Compound; Symmetry; Theory; Result
orthorhombic MnInZrS3; Cmcm; r2SCAN meta-GGA; "field gradient Vzz (Mn) -5.96 ×10²¹ V/m²; field gradient's asymmetry (Mn) 0.02; quadrupole coupling size (Mn) 47.6 MHz; highest NQR line (Mn) 14.3 MHz; field gradient Vzz (In) -2.77 ×10²¹ V/m²; field gradient's asymmetry (In) 0.29"
rhombohedral BaLa2Rh; R-3m; r2SCAN meta-GGA; "field gradient Vzz (Ba) -4.01 ×10²¹ V/m²; field gradient's asymmetry (Ba) 0.00; quadrupole coupling size (Ba) 22.9 MHz; highest NQR line (Ba) 11.4 MHz; field gradient Vzz (La) 3.16 ×10²¹ V/m²; field gradient's asymmetry (La) 0.00"
trigonal CsSrBiBr6; P312; r2SCAN+rVV10; "field gradient Vzz (Cs) 0.017 ×10²¹ V/m²; field gradient's asymmetry (Cs) 0.00; quadrupole coupling size (Cs) 0.0014 MHz; highest NQR line (Cs) 0.0003 MHz; field gradient Vzz (Sr) 0.91 ×10²¹ V/m²; field gradient's asymmetry (Sr) 0.00"
tetragonal Cs4Zr6BBr17; P-421m; r2SCAN+rVV10; "field gradient Vzz (Cs) 6.29 ×10²¹ V/m²; field gradient's asymmetry (Cs) 0.93; quadrupole coupling size (Cs) 0.522 MHz; highest NQR line (Cs) 0.101 MHz; field gradient Vzz (B) -0.067 ×10²¹ V/m²; field gradient's asymmetry (B) 0.11"